According to r2SCAN+U+rVV10, Fe$_{3}$(O$_{2}$)$_{4}$(PO$_{4}$)$_{2}$ in P-1 (remark: has imaginary modes; without LO-TO splitting) has a maximum zone-center phonon frequency (no LO-TO splitting) of 1605 1/cm.